We ran TM on Fr6 S1 Se1 Te2 (P3, no. 143) and found that its conventional cell volume is 479.3 Å³ and its number of atoms in the cell is 10. When Cd5 Se1 Te4 (R3m, no. 160) is calculated with r2SCAN+rVV10, the conventional cell volume (hexagonal axes) is 999.3 Å³ and the number of formula units Z is 3. When IrO2 (iridium(IV) oxide) (Pa-3, no. 205) is calculated with DFT (PBEsol), the conventional cell volume (Z = 4) is 115.4 Å³. We ran DFT (r2SCAN) on Au2 Pd6 Zr1 (P4_2/mnm, no. 136) and found that its conventional cell volume (18 atoms) is 287.5 Å³. We ran DFT (PBEsol) on Sc4AsBi3 (Cmmm) and found that its conventional cell volume is 392.8 Å³ and its number of formula units Z is 2. We ran SevenNet-0 (machine-learned potential) on K4AgAuBiSb (Cm) and found that its conventional cell volume is 568.2 Å³, its number of atoms in the cell is 16 and its volume per atom is 35.51 Å³. We ran WC on Bi2 Na1 O6 Sc1 (R3, no. 146) and found that its conventional cell volume (hexagonal axes) is 430.1 Å³, its number of atoms in the cell is 30 and its volume per atom is 14.34 Å³. When Ta5 Te2 (I4/mmm, no. 139) is calculated with r2SCAN+D3(BJ)-ATM, the conventional cell volume (14 atoms) is 296.3 Å³.